Ru₃Te₈ [R3̄], neutral O in an interstitial position, 33-atom simulation cell
functional: r²SCAN
computed electronic gap between occupied and empty levels: 0.000 eV

B20 RuGe [P213], Zr substituting for Ru, 1 in 16
functional: HSE
remark: doubtful: the moment doesn't fit the electron count, so bands are partly filled on this k-mesh
computed electronic gap between occupied and empty levels: 0.000 eV
net spin magnetic moment per cell: 1 μ_B
maximum atom-resolved spin moment: 0.153 μ_B

ZrPdSi [Pnma], Hf substituting for Zr, 1 in every 8 substituted
functional: PBE0
computed electronic gap between occupied and empty levels: 0.000 eV

Al₃As₂Sb [Pmn2₁], Zn substituting for Al (next to 4 As), doped with 2.78% zinc
functional: HSE
computed electronic gap between occupied and empty levels: 0.000 eV

Cs₂V₅O₁₃ [I4mm]
functional: HSE
computed electronic gap between occupied and empty levels: 2.212 eV
maximum atom-resolved spin moment: 0.707 μ_B

ordered Mg₀.₂₅Hg₀.₇₅Te [I4̄2m], Cd substituting for Hg (site 1 of 2), 1 in every 12 substituted
functional: GGA-PBEsol
computed electronic gap between occupied and empty levels: 0.064 eV

W₂MoVTe₈ [P3m1]
functional: r²SCAN
computed electronic gap between occupied and empty levels: 0.078 eV

Ag₃AsO₄ [P1̄], S substituting for O (2-fold site), 1 in every 16 substituted
functional: GGA-PBEsol
computed electronic gap between occupied and empty levels: 0.101 eV

2H-WTe₂, Se substituting for W, doped with 25% selenium
functional: HSE
computed electronic gap between occupied and empty levels: 0.000 eV

GeC [P2/m], neutral Ge monovacancy (site 2 of 2), 32-atom simulation cell
functional: GFN1-xTB (tight binding)
computed electronic gap between occupied and empty levels: 0.000 eV

MgHg3Se4 [I-42m]
functional: vdW-DF3-opt1
computed electronic gap between occupied and empty levels: 0.000 eV

CdHg₄Zn₃S₈ [P3m1], Al substituting for Zn (site 3 of 3), 1 in every 9 substituted
functional: AM05
computed electronic gap between occupied and empty levels: 0.000 eV

CdO [R3m], Cu substituting for Cd (site 2 of 3), 1 in every 21 substituted
functional: GGA-PBEsol
computed electronic gap between occupied and empty levels: 0.000 eV

Cs3TeO4F [P-43m], Cl substituting for O, 1 in 16
functional: HSE
computed electronic gap between occupied and empty levels: 1.752 eV
net spin magnetic moment per cell: 1 μ_B
maximum atom-resolved spin moment: 0.215 μ_B

Hf2Pt2S3Se5 [P3m1], neutral Pt vacancy (next to 6 Se), 48-atom cell
functional: rVV10
computed electronic gap between occupied and empty levels: 0.035 eV

Sr₂SnO₄ [P4₂/ncm], Cr substituting for Sn, 1 in every 4 substituted
functional: DD-RSH-CAM
computed electronic gap between occupied and empty levels: 4.843 eV
net spin magnetic moment per cell: 2 μ_B
maximum atom-resolved spin moment: 1.903 μ_B

SnGeO2 [P4/nmm], neutral Ge interstitial, 32-atom cell
functional: EV93
computed electronic gap between occupied and empty levels: 0.000 eV

Ba2CuBiO6 [I4/mmm], neutral O vacancy (site 1 of 2), 40-atom cell
functional: HSE
computed electronic gap between occupied and empty levels: 0.000 eV

MoO3 [Pnna], neutral F interstitial, 32-atom cell
functional: DD-r²SCANH
computed electronic gap between occupied and empty levels: 0.000 eV

In₃Al₃As₄Sb₂ [Cm], neutral O in an interstitial position, 36-atom simulation cell
functional: AM05
computed electronic gap between occupied and empty levels: 0.135 eV

Al₄NP₃ [Amm2], Pb substituting for Al (next to 4 P), 1 in every 24 substituted
functional: DFT-LDA
computed electronic gap between occupied and empty levels: 0.000 eV

CaZn₂TeO₆ [R3], F substituting for O (site 1 of 2), 1 in every 24 substituted
functional: r²SCAN
computed electronic gap between occupied and empty levels: 0.602 eV

Hf₂TiPd₄As₄ [P1], neutral Pd on the Hf site (15-fold site), 33-atom simulation cell
functional: HSE
computed electronic gap between occupied and empty levels: 0.000 eV

In₇P₄Sb₃ [P1]
functional: N12
computed electronic gap between occupied and empty levels: 0.000 eV